Calculations on CuMnF4 (space group Cc) with r2SCAN meta-GGA yield a cell volume (Z = 4) of 289.7 Å³.

With r2SCAN+U, we obtain for CuB2O4 (space group C2/c) a unit cell volume of 217.0 Å³ and a number of atoms in the cell of 28.

With r2SCAN meta-GGA, we obtain for ZnInNTe (space group Pna21) a unit cell volume of 335.2 Å³ and a number of atoms in the cell of 16.

Calculations on BaV2ReO8 (space group P-3m1) with r2SCAN meta-GGA yield a unit-cell volume (Z = 1) of 190.6 Å³.

With r2SCAN meta-GGA, we obtain for Rb3Ag2H4I4F5 (space group P-42m) a unit cell volume of 888.5 Å³ and a number of formula units Z of 2.

Calculations on Ag2InGaSe4 (space group I-4) with PET-OMat-S+D3(BJ) (machine-learned potential) yield a unit cell volume of 419.4 Å³ and a number of formula units Z of 2.

Calculations on TiMoPtAl5 (space group Pmm2) with r2SCAN meta-GGA yield a cell volume (8 atoms) of 120.9 Å³.

Calculations on WTi2SiC4 (space group Pm) with r2SCAN meta-GGA yield a volume of the unit cell of 197.4 Å³ and a number of atoms in the cell of 16.